First-principles data

- rhombohedral LaNpO₄ (R3̄m): r²SCAN+U (remark: the magnetic order is undecided) net moment 2.00 μB/formula unit
- tetragonal NiSn₃As₄ (I4̄2m): r²SCAN+rVV10 net moment 0.00 μB/formula unit
- FeCoMnNi (P4mm): DFT-PBE net moment 8.71 μB/formula unit
- tetragonal MnFe₄ (I4/m): DFT-r2SCAN net moment 14.26 μB/formula unit